Simulation summary

Formula & Space group & Theory & Result \\
\hline
Fe5Zn2Al & No. 139 & DFT-r2SCAN & interband ε2 (0.5 eV) 71; interband ε2 (0.75 eV) 68; interband ε2 (1 eV) 58; interband ε2 (1.25 eV) 31; interband ε2 (1.5 eV) 21; interband ε2 (2 eV) 18 \\
La2Rh3AuGa4 & No. 115 & DFT-r2SCAN & interband ε2 (3 eV) 9.5; interband ε2 (5 eV) 6.2 \\